Simulation summary

formula; space group; method; remark; top optical phonon [cm-1]
rhombohedral ordered ScSi0.5Ge0.5Te3; #146; HSE06+D3(BJ); without LO-TO splitting; 435
trigonal RhAgRb2H6; #164; HSE06; without LO-TO splitting; 1854